Crystal & Space group & Functional & Result \\
\hline
tetragonal Bi2CdYbCs2 & #115 & r2SCAN+rVV10 & distance to the convex hull 0.0 meV atom⁻¹; cohesive energy per atom 2.40 eV/atom; density 6.72 g/cc; spin-orbit-corrected formation energy per atom -0.681 eV/atom \\
monoclinic U2Gd3O10 & #8 & r2SCAN+U & distance to the convex hull 9 meV atom⁻¹; density 9.45 g/cc \\
orthorhombic TiAlBa2Te5 & #36 & r2SCAN+rVV10 & distance to the convex hull 35 meV atom⁻¹; cohesive energy per atom 4.17 eV/atom; density 5.42 g/cc; spin-orbit-corrected formation energy per atom -1.315 eV/atom \\
monoclinic FeTlSe2 & #12 & r2SCAN+rVV10 & distance to the convex hull 0.0 meV atom⁻¹; cohesive energy per atom 3.63 eV/atom; density 6.70 g/cc; spin-orbit-corrected formation energy per atom -0.427 eV/atom \\
rhombohedral K6OCl4 & #167 & r2SCAN+rVV10 & distance to the convex hull 5 meV atom⁻¹; cohesive energy per atom 3.23 eV/atom; density 2.12 g/cc \\
monoclinic CaLaO4 & #8 & r2SCAN & distance to the convex hull 113 meV atom⁻¹; cohesive energy per atom 5.43 eV/atom; density 4.37 g/cc \\
monoclinic SnFeBi2O6 & #14 & r2SCAN+U & distance to the convex hull 63 meV atom⁻¹; density 8.77 g/cc; spin-orbit-corrected formation energy per atom -1.444 eV/atom \\
tetragonal ZnEuSbF & #129 & r2SCAN & distance to the convex hull 0.0 meV atom⁻¹; cohesive energy per atom 3.69 eV/atom; density 6.99 g/cc; spin-orbit-corrected formation energy per atom -1.916 eV/atom \\
orthorhombic WTiTlO5F & #46 & r2SCAN & distance to the convex hull 22 meV atom⁻¹; cohesive energy per atom 5.88 eV/atom; density 6.52 g/cc; spin-orbit-corrected formation energy per atom -2.541 eV/atom \\
tetragonal Sn2CdMgAs4 & #82 & r2SCAN+rVV10 & distance to the convex hull 0.0 meV atom⁻¹; cohesive energy per atom 3.08 eV/atom; density 5.06 g/cc; spin-orbit-corrected formation energy per atom -0.290 eV/atom \\
orthorhombic Sn2K2CsCl7 & #44 & r2SCAN+rVV10 & distance to the convex hull 50 meV atom⁻¹; cohesive energy per atom 3.31 eV/atom; density 2.95 g/cc; spin-orbit-corrected formation energy per atom -1.742 eV/atom \\
monoclinic PuK2I4Br2 & #12 & r2SCAN+rVV10 & distance to the convex hull 47 meV atom⁻¹; cohesive energy per atom 3.11 eV/atom; density 4.60 g/cc; spin-orbit-corrected formation energy per atom -1.520 eV/atom \\